Calculated properties

compound, space group, case, functional, result
Ni2FeSbO6, R3, -, r²SCAN+U, CV at 50 K 16 J/(mol K); CV at 100 K 64 J/(mol K); CV at 200 K 145 J/(mol K); CV at 298 K 188 J/(mol K); CV at 600 K 231 J/(mol K); CV at 1000 K 242 J/(mol K)
Co2PtNi, P4/mmm, -, PBEsol+DMFT, γ 100.36 mJ/(mol K²)
Zr2CuAg, Pmma, -, r²SCAN, energy above hull (E_hull) 54 meV atom⁻¹; E_coh 4.63 eV/atom; DOS at EF 0.58 per eV per atom; unrenormalized Sommerfeld coefficient γ0 5.44 mJ/(mol K²); calculated density 7.83 g/cm³
HfMo2N2, Immm, on the lattice of HfTi2N2, PBEsol+DMFT, γ 5.595 mJ/(mol K²)
Nb4VC4, I4/m, -, PBEsol+DMFT, γ 11.511 mJ/(mol K²)
Y2CoNi3Ga4, P-4m2, -, r²SCAN, energy above hull (E_hull) 44 meV atom⁻¹; E_coh 4.38 eV/atom; DOS at EF 0.61 per eV per atom; unrenormalized Sommerfeld coefficient γ0 14.3 mJ/(mol K²); calculated density 7.16 g/cm³
NaAlSe2, I4/mcm, element: Na, "r²SCAN, harmonic", "ω_upper/ω_lower of the lowest phonon gap (r2SCAN, 1 if none) 1.37; zero-point energy (r2SCAN) 31.8 meV atom⁻¹; r2SCAN phonon entropy Sph(298 K) 144.4 J/(mol K); Na phonon band center from r2SCAN 102 cm⁻¹; ⟨F⟩_Na (r²SCAN) 16 N/m; RMS displacement of Na along one axis at 0 K (r2SCAN) 0.0916 Å"
B2 TiRu, Pm-3m, -, PBEsol+DMFT, γ 1.314 mJ/(mol K²)
MgTi2CrIr2Al2, P-4m2, -, r²SCAN, energy above hull (E_hull) 33 meV atom⁻¹; E_coh 5.20 eV/atom; DOS at EF 0.19 per eV per atom; unrenormalized Sommerfeld coefficient γ0 3.52 mJ/(mol K²); calculated density 8.72 g/cm³; formation energy per atom including spin-orbit coupling -0.692 eV/atom
Mg2CoZn2Cu, C2/m, -, PBEsol+DMFT, γ 7.656 mJ/(mol K²)
SrCd2Ga2, I4/mmm, -, r²SCAN, energy above hull (E_hull) 0.0 meV atom⁻¹; E_coh 2.33 eV/atom; DOS at EF 0.32 per eV per atom; unrenormalized Sommerfeld coefficient γ0 3.80 mJ/(mol K²); calculated density 6.41 g/cm³
TaNi9Ge2, P4/mmm, -, r²SCAN, energy above hull (E_hull) 2 meV atom⁻¹; E_coh 5.07 eV/atom; DOS at EF 0.31 per eV per atom; unrenormalized Sommerfeld coefficient γ0 8.9 mJ/(mol K²); calculated density 10.41 g/cm³; formation energy per atom including spin-orbit coupling -0.277 eV/atom
Ba4Sr5, I4/mmm, -, r²SCAN, energy above hull (E_hull) 19 meV atom⁻¹; E_coh 1.90 eV/atom; DOS at EF 1.10 per eV per atom; unrenormalized Sommerfeld coefficient γ0 23.40 mJ/(mol K²); calculated density 2.95 g/cm³
ZrTiFe2Ir2Ga2, P-4m2, -, PBEsol+DMFT, γ 2.744 mJ/(mol K²)
Y3FeC3, Cmcm, -, r²SCAN, energy above hull (E_hull) 53 meV atom⁻¹; E_coh 6.04 eV/atom; DOS at EF 0.32 per eV per atom; unrenormalized Sommerfeld coefficient γ0 5.32 mJ/(mol K²); calculated density 5.36 g/cm³
BaZn2Sn2, P4/nmm, -, r²SCAN, entropy of lattice vibrations at 50 K 37.5 J/(mol K); entropy of lattice vibrations at 100 K 97.0 J/(mol K); entropy of lattice vibrations at 200 K 174.5 J/(mol K); entropy of lattice vibrations at 298 K 222.5 J/(mol K); entropy of lattice vibrations at 600 K 308.5 J/(mol K); entropy of lattice vibrations at 1000 K 372.0 J/(mol K)